Calculated properties

At the r²SCAN level, Gd2C (space group P-3m1, trigonal) shows a magnetic moment of 15.95 μB per formula unit. According to r2SCAN+rVV10, SnTa2SeS4 (space group P2_1/c, monoclinic) has a total magnetic moment of 0.00 μB/formula unit.